Computed values

tetragonal Al4Pt3IrLa2 (P-4m2) was studied in r²SCAN, where its electric field gradient (EFG) V_zz at lanthanum nuclei equals 5.04 ×10²¹ V/m², its La quadrupolar asymmetry parameter η_Q equals 0.01, its La quadrupolar coupling magnitude equals 25.1 MHz and its highest ν_NQR(La) equals 5.37 MHz.
Within r2SCAN+rVV10, orthorhombic HgBa2AsP (Cmc21) is found to have an electric field gradient (EFG) V_zz at arsenic nuclei of -17.9 ×10²¹ V/m², an As quadrupolar asymmetry parameter η_Q of 0.99, an As quadrupolar coupling magnitude of 135 MHz, a highest ν_NQR(As) of 77.4 MHz, an electric field gradient (EFG) V_zz at phosphorus nuclei of -7.74 ×10²¹ V/m² and a P quadrupolar asymmetry parameter η_Q of 0.71.
Within r²SCAN, trigonal TiLi2Rb3F9 (P-3m1) is found to have an electric field gradient (EFG) V_zz at lithium nuclei of 0.24 ×10²¹ V/m², a Li quadrupolar asymmetry parameter η_Q of 0.00, a Li quadrupolar coupling magnitude of 0.229 MHz, a highest ν_NQR(Li) of 0.114 MHz, an electric field gradient (EFG) V_zz at titanium nuclei of 0.135 ×10²¹ V/m² and a Ti quadrupolar asymmetry parameter η_Q of 0.00.
Within r²SCAN, orthorhombic Zn5PdSr2 (Cmcm) is found to have an electric field gradient (EFG) V_zz at palladium nuclei of 8.22 ×10²¹ V/m², a Pd quadrupolar asymmetry parameter η_Q of 0.24, a Pd quadrupolar coupling magnitude of 131 MHz and a highest ν_NQR(Pd) of 38.9 MHz.
orthorhombic Pt4PdCr (Pmmm) was studied in r²SCAN, where its electric field gradient (EFG) V_zz at chromium nuclei equals -0.58 ×10²¹ V/m², its Cr quadrupolar coupling magnitude equals 2.10 MHz, its highest ν_NQR(Cr) equals 1.13 MHz, its electric field gradient (EFG) V_zz at palladium nuclei equals -1.98 ×10²¹ V/m² and its Pd quadrupolar asymmetry parameter η_Q equals 0.79.
hexagonal RhZr3Sc3Te2 (P-62m) was studied in r²SCAN, where its electric field gradient (EFG) V_zz at scandium nuclei equals -3.48 ×10²¹ V/m², its Sc quadrupolar asymmetry parameter η_Q equals 0.61, its Sc quadrupolar coupling magnitude equals 18.5 MHz, its highest ν_NQR(Sc) equals 3.81 MHz, its electric field gradient (EFG) V_zz at zirconium nuclei equals -5.79 ×10²¹ V/m² and its Zr quadrupolar asymmetry parameter η_Q equals 0.42.
Within r2SCAN+U, orthorhombic MnCsPO3F3 (C2221) is found to have an electric field gradient (EFG) V_zz at manganese nuclei of 5.89 ×10²¹ V/m², a Mn quadrupolar asymmetry parameter η_Q of 0.46, a Mn quadrupolar coupling magnitude of 47.0 MHz, a highest ν_NQR(Mn) of 13.6 MHz, an electric field gradient (EFG) V_zz at phosphorus nuclei of 6.23 ×10²¹ V/m² and a P quadrupolar asymmetry parameter η_Q of 0.43.
triclinic HfKCl14 (P1) was studied in r2SCAN+rVV10, where its electric field gradient (EFG) V_zz at potassium nuclei equals -0.54 ×10²¹ V/m², its K quadrupolar asymmetry parameter η_Q equals 0.57, its K quadrupolar coupling magnitude equals 0.783 MHz, its highest ν_NQR(K) equals 0.412 MHz, its electric field gradient (EFG) V_zz at hafnium nuclei equals 21.2 ×10²¹ V/m² and its Hf quadrupolar asymmetry parameter η_Q equals 0.50.
Within r²SCAN, orthorhombic Ga5PtPdCa (Imm2) is found to have an electric field gradient (EFG) V_zz at calcium nuclei of 3.08 ×10²¹ V/m², a Ca quadrupolar asymmetry parameter η_Q of 0.19, a Ca quadrupolar coupling magnitude of 3.04 MHz, a highest ν_NQR(Ca) of 0.648 MHz, an electric field gradient (EFG) V_zz at palladium nuclei of -2.29 ×10²¹ V/m² and a Pd quadrupolar asymmetry parameter η_Q of 0.96.
CrPd2Au6 (C2/m) was studied in r²SCAN, where its electric field gradient (EFG) V_zz at chromium nuclei equals 0.69 ×10²¹ V/m², its Cr quadrupolar asymmetry parameter η_Q equals 0.32, its Cr quadrupolar coupling magnitude equals 2.51 MHz, its highest ν_NQR(Cr) equals 1.28 MHz, its electric field gradient (EFG) V_zz at palladium nuclei equals -2.31 ×10²¹ V/m² and its Pd quadrupolar asymmetry parameter η_Q equals 0.09.
Within r2SCAN+rVV10, PbMgSn2Cl8 (P2/m) is found to have an electric field gradient (EFG) V_zz at lead nuclei of 10.1 ×10²¹ V/m², a Pb quadrupolar asymmetry parameter η_Q of 0.83, an electric field gradient (EFG) V_zz at magnesium nuclei of -0.159 ×10²¹ V/m², a Mg quadrupolar asymmetry parameter η_Q of 0.83, a Mg quadrupolar coupling magnitude of 0.764 MHz and a highest ν_NQR(Mg) of 0.208 MHz.
trigonal V2GaLaO8 (P-3m1) was studied in r²SCAN, where its electric field gradient (EFG) V_zz at lanthanum nuclei equals -32.2 ×10²¹ V/m², its La quadrupolar asymmetry parameter η_Q equals 0.00, its La quadrupolar coupling magnitude equals 161 MHz, its highest ν_NQR(La) equals 34.4 MHz, its electric field gradient (EFG) V_zz at gallium nuclei equals -2.34 ×10²¹ V/m² and its Ga quadrupolar asymmetry parameter η_Q equals 0.00.